triclinic C20H26O16Zn2 (#2) was studied in r2SCAN+rVV10 shifted to the HSE06 gap, where its static refractive index n(0) equals 1.71, its electronic part of the relative permittivity (εel) equals 2.93, its refractive index at 589 nm equals 1.75, its optical anisotropy Δn in the long-wavelength limit equals 0.294, its optical anisotropy Δn (589 nm) equals 0.331 and its reciprocal dispersive power equals 23.

Within HSE, LaNi2GeP (I4mm) is found to have a calculated VBM–CBM gap of 0.00 eV.